Simulation summary

| Crystal | Symmetry | System | Method | Result |
|---|---|---|---|---|
| IrO6SrV | #5 | - | DFT-r2SCAN | Ir spin moment magnitude (with SOC) 0.67 μB |
| LaNiRh | #74 | - | DFT-r2SCAN | position of the reflectivity dip 480 nm; reflectivity at the dip wavelength 50 % |
| AlIn3P2AsSb | P1 | +2% uniaxial strain along [010] | MACE-MPA-0+D3(BJ) (machine-learned potential) | lowest optical-branch frequency at the BZ center (negative for an imaginary mode) 59.50 1/cm |
| Mg2Ru5Si2Sn | #127 | - | DFT-r2SCAN | electronic DOS at the Fermi energy 0.61 per eV per atom |